DFT-r2SCAN predicts that Ti2Ni9Pd in P4/mmm has an interband contribution to ε$_2$ at 0.5 eV of 51, an interband contribution to ε$_2$ at 0.75 eV of 45, an interband contribution to ε$_2$ at 1 eV of 53, an interband contribution to ε$_2$ at 1.25 eV of 64, an interband contribution to ε$_2$ at 1.5 eV of 50 and an interband contribution to ε$_2$ at 2 eV of 32.